First-principles data

Task: estimate the DFT-r2SCAN result for Ga5La2Pd4 in Fmmm, no. 69.
Answer: partial DOS of La 5d states at E_F per eV and La atom 0.47, partial DOS of La 4f states at E_F per eV and La atom 0.071, partial DOS of Pd 4d states at E_F per eV and Pd atom 0.15, partial DOS of Ga 4s states at E_F per eV and Ga atom 0.032 and partial DOS of Ga 4p states at E_F per eV and Ga atom 0.31